First-principles data

InTeS (No. 63) was studied in r2SCAN+rVV10, where its unscreened intraband plasma energy equals 3.95 eV, its minimum Drude plasma frequency over polarization directions equals 0.67 eV, its lowest plasmon energy equals 15.86 eV, its threshold photon energy ħω_ib for interband absorption equals 0.47 eV, its solar energy absorption of an opaque layer equals 60 % and its visible light transmission (VLT) through a 10 nm film equals 42 %.

Within r²SCAN, Ga4Er2Ba6O15 (No. 13) is found to have an energy offset between the first and second valence bands of 0.00 eV.

Al2BaTe4 (No. 87) was studied in r2SCAN+rVV10, where its in-plane (ab) electron effective mass equals 0.86 m_0 and its c-axis electron effective mass equals 0.38 m_0.

Within HSE06, SnRb2P2 (No. 72) is found to have a theoretical smallest direct band-gap energy Eg,dir of 2.36 eV.

Ga2Ca2GeO7 (No. 4) was studied in r²SCAN, where its formation energy equals -2.49 eV/atom.

Within r²SCAN, V2Ni3Rh4 (C2/m) is found to have a mean Bader basin volume V_Bader of V of 9.1 Å^3, a mean Bader basin volume V_Bader of Ni of 11.2 Å^3 and a mean Bader basin volume V_Bader of Rh of 15.3 Å^3.

ZnMgS2 (No. 115) was studied in vdW-DF3-opt2 (remark: without LO-TO splitting), where its highest Γ-point phonon frequency equals 350 1/cm.

Within r²SCAN, AlGa3In2P6 (No. 25) is found to have a lowest optical phonon frequency at Γ (imaginary shown as negative) of 60.10 1/cm, a directionally averaged lattice thermal conductivity κL at 300 K of 31.84 W m⁻¹ K⁻¹ and a directionally averaged lattice thermal conductivity at 300 K without isotope scattering of 32.41 W m⁻¹ K⁻¹.

Within r2SCAN+rVV10, C8H10O4 (No. 2) is found to have a nearest-neighbour H–O distance of 1.01 Å, a nearest-neighbour C–H distance of 1.08 Å and a nearest-neighbour C–O distance of 1.23 Å.

C8H14O4 (P21/c) was studied in r2SCAN+SOC, where its r2SCAN Eg w/ SOC equals 5.69 eV.

Within r2SCAN+rVV10, a (100) slab of Cu3AsTe4 (No. 215) is found to have an E_surf of 0.47 J m-2.

Within r2SCAN+rVV10, InBeAsTe (No. 156) is found to have a total magnetic moment per atom of 0.00 μB/atom.